{"formula": "tetragonal calcium manganate", "sg": "I4/mmm", "xc": "r2SCAN+U", "electrons per atom (filled shells, Mn 3d)": 4.8, "band centre from the valence band top (filled shells, Mn 3d) [eV]": -4.26, "electrons per atom (filled shells, O 2p)": 5.1, "band centre from the valence band top (filled shells, O 2p) [eV]": -2.61}